First-principles data

monoclinic Co(H2SeO3)2Cl2·2H2O (P21/c) was studied in r2SCAN+U+rVV10, where its EFG tensor eigenvalue Vzz for Cl equals 5.23 ×10²¹ V/m², its asymmetry parameter of the electric field gradient at Cl equals 0.76, its size of the Cl NMR quadrupolar coupling CQ equals 10.3 MHz and its maximum chlorine nuclear quadrupole resonance (NQR) frequency equals 5.64 MHz.
Within r2SCAN meta-GGA, orthorhombic NiPSe (Pmn21) is found to have an EFG tensor eigenvalue Vzz for Se of -18.1 ×10²¹ V/m² and an asymmetry parameter of the electric field gradient at Se of 0.86.
Within r2SCAN+U, tetragonal Cs4RbPu3O12 (I4/mmm) is found to have an EFG tensor eigenvalue Vzz for Cs of 10.1 ×10²¹ V/m², an asymmetry parameter of the electric field gradient at Cs of 0.63, a size of the Cs NMR quadrupolar coupling CQ of 0.834 MHz, a maximum cesium nuclear quadrupole resonance (NQR) frequency of 0.171 MHz, an EFG tensor eigenvalue Vzz for Rb of -0.47 ×10²¹ V/m² and an asymmetry parameter of the electric field gradient at Rb of 0.08.
Na3Zn4F12 (Im-3) was studied in r2SCAN meta-GGA, where its EFG tensor eigenvalue Vzz for Na equals 1.68 ×10²¹ V/m², its asymmetry parameter of the electric field gradient at Na equals 0.30, its size of the Na NMR quadrupolar coupling CQ equals 4.22 MHz, its maximum sodium nuclear quadrupole resonance (NQR) frequency equals 2.14 MHz, its EFG tensor eigenvalue Vzz for Zn equals 0.75 ×10²¹ V/m² and its asymmetry parameter of the electric field gradient at Zn equals 0.00.
monoclinic C7H5BrO2 (P21/c) was studied in r2SCAN+rVV10, where its EFG tensor eigenvalue Vzz for Br equals 75.0 ×10²¹ V/m², its asymmetry parameter of the electric field gradient at Br equals 0.11, its size of the Br NMR quadrupolar coupling CQ equals 560 MHz and its maximum bromine nuclear quadrupole resonance (NQR) frequency equals 280 MHz.
Within r2SCAN+rVV10, FeZr6Br14 (Cmce) is found to have an EFG tensor eigenvalue Vzz for Fe of -0.44 ×10²¹ V/m² and an asymmetry parameter of the electric field gradient at Fe of 0.56.
Within r2SCAN meta-GGA, tetragonal ordered BaRh2Sb1.5As0.5 (P-4m2) is found to have an EFG tensor eigenvalue Vzz for Ba of -0.89 ×10²¹ V/m², an asymmetry parameter of the electric field gradient at Ba of 0.91, a size of the Ba NMR quadrupolar coupling CQ of 5.10 MHz, a maximum barium nuclear quadrupole resonance (NQR) frequency of 2.88 MHz, an EFG tensor eigenvalue Vzz for As of -12.6 ×10²¹ V/m² and an asymmetry parameter of the electric field gradient at As of 0.00.
Within r2SCAN meta-GGA, orthorhombic BaRh3Ge6 (Cmcm) is found to have an EFG tensor eigenvalue Vzz for Ba of 3.43 ×10²¹ V/m², an asymmetry parameter of the electric field gradient at Ba of 0.63, a size of the Ba NMR quadrupolar coupling CQ of 19.6 MHz and a maximum barium nuclear quadrupole resonance (NQR) frequency of 10.4 MHz.
Within r2SCAN+rVV10, CsNaMgTe2 (C2/m) is found to have an EFG tensor eigenvalue Vzz for Cs of -4.72 ×10²¹ V/m², an asymmetry parameter of the electric field gradient at Cs of 0.71, a size of the Cs NMR quadrupolar coupling CQ of 0.391 MHz, a maximum cesium nuclear quadrupole resonance (NQR) frequency of 0.079 MHz, an EFG tensor eigenvalue Vzz for Na of -0.22 ×10²¹ V/m² and an asymmetry parameter of the electric field gradient at Na of 0.43.
Within r2SCAN+U, cubic Cu3MgFe4O12 (Im-3) is found to have an EFG tensor eigenvalue Vzz for Cu of -12.5 ×10²¹ V/m², an asymmetry parameter of the electric field gradient at Cu of 0.25, a size of the Cu NMR quadrupolar coupling CQ of 66.4 MHz, a maximum copper nuclear quadrupole resonance (NQR) frequency of 33.5 MHz, an EFG tensor eigenvalue Vzz for Mg of -0.26 ×10²¹ V/m² and an asymmetry parameter of the electric field gradient at Mg of 0.00.
Within r2SCAN meta-GGA, cubic Mg6Ni7Al16 (Fm-3m) is found to have an EFG tensor eigenvalue Vzz for Mg of 1.19 ×10²¹ V/m², an asymmetry parameter of the electric field gradient at Mg of 0.00, a size of the Mg NMR quadrupolar coupling CQ of 5.74 MHz and a maximum magnesium nuclear quadrupole resonance (NQR) frequency of 1.72 MHz.
orthorhombic NiCu3Au4 (Pmmm) was studied in r2SCAN meta-GGA, where its EFG tensor eigenvalue Vzz for Ni equals 1.19 ×10²¹ V/m², its asymmetry parameter of the electric field gradient at Ni equals 0.87, its size of the Ni NMR quadrupolar coupling CQ equals 4.65 MHz and its maximum nickel nuclear quadrupole resonance (NQR) frequency equals 2.60 MHz.